SrCu2O4 (Ibam) was studied in DFT (r2SCAN), where its unit-cell volume (28 atoms) equals 386.4 Å³.
Within PET-OMat-S+D3(BJ) (machine-learned potential), PbTiCl3I3 (P3, no. 143) is found to have a volume of the unit cell of 275.7 Å³, a number of atoms in the cell of 8 and a volume per atom of 34.46 Å³.
NaAg3Te2 (P-3m1, no. 164) was studied in HSEsol, where its unit cell volume equals 187.1 Å³ and its number of atoms in the cell equals 6.
Within DFT (PBEsol), RePt8 (I4/mmm, no. 139) is found to have a unit cell volume (18 atoms) of 269.2 Å³ and a volume per atom of 14.96 Å³.